orthorhombic CsRaP in Pnma, #62
functional: r2SCAN+rVV10
cell volume V (Z = 4): 481.8 Å³
volume per atom: 40.15 Å³

tetragonal Ca2AgGe in P4/mmm, #123
functional: DFT-r2SCAN
conventional cell volume (Z = 1): 96.76 Å³
volume per atom: 24.19 Å³